SCAN run on TiAg2In (P4mm) finished: volume of the conventional unit cell (Z = 1) = 71.67 Å³
rigid-ion Morse (force field) run on Al2Ge2O7 (C2/c) finished: unit cell volume (Z = 4) = 500.1 Å³
PET-MAD-S 1.6 (machine-learned potential) run on CaCrO4 (I4_1/amd) finished: unit cell volume (Z = 4) = 327.1 Å³
vdW-DF2 run on YRhAs (I4_1md) finished: conventional cell volume = 263.4 Å³, number of atoms in the cell = 12
r2SCAN run on Ba2MgSeO6 (Fm-3m) finished: volume of the unit cell (Z = 4) = 505.9 Å³
HSE06+D3 run on Nb2Re2S7Te (Pm) finished: conventional cell volume = 228.2 Å³, number of formula units Z = 1
PET-OMAD-S (machine-learned potential) run on Sr6N2BiSb (Fm-3m) finished: cell volume V (Z = 4) = 1093 Å³
r2SCAN run on IrIn2 (I4/mcm) finished: unit cell volume = 240.9 Å³, number of formula units Z = 4
r2SCAN run on SrCr3Si (Pmmn) finished: volume of the conventional unit cell = 1315 Å³, number of atoms in the cell = 70, volume per atom = 18.78 Å³
SevenNet-l3i5+D3(BJ) (machine-learned potential) run on W2SeTe3 (P3m1) finished: conventional cell volume = 139.3 Å³, number of atoms in the cell = 6
PBE+D3 run on Ga2AlAs2Sb (I-4m2) finished: volume of the conventional unit cell = 304.2 Å³, number of formula units Z = 2, volume per atom = 25.35 Å³
PBE run on K4ZnAs2 (R-3m) finished: volume of the unit cell (hexagonal axes, Z = 3) = 781.8 Å³
rev-vdW-DF2 run on C2F4 (P2_1/c) finished: unit cell volume = 155.2 Å³, number of formula units Z = 2, volume per atom = 12.93 Å³
r2SCAN run on Ca2Pd3Cu (R-3m) finished: conventional cell volume (hexagonal axes) = 327.6 Å³, number of atoms in the cell = 18, volume per atom = 18.20 Å³
PBEsol run on Sc2Se3 (R-3) finished: cell volume (hexagonal axes) = 712.2 Å³, number of formula units Z = 6
r2SCAN run on Pb3GeSe4 (I4/mmm) finished: unit cell volume (Z = 2) = 445.4 Å³